DFT results

GaC2N3 in Cmcm, No. 63; optB86b-vdW; volume of the conventional unit cell 360.2 Å³; number of atoms in the cell 24; volume per atom 15.01 Å³
Mn3Ir2PdNi6 in Pmm2, No. 25; DFT (PBEsol); volume of the conventional unit cell 141.7 Å³; number of atoms in the cell 12
GaZr3N2 in P63/mmc, No. 194; r2SCAN meta-GGA; volume of the conventional unit cell 176.5 Å³; number of atoms in the cell 12
B1 lead selenide; rev-vdW-DF2; volume of the conventional unit cell (8 atoms) 234.8 Å³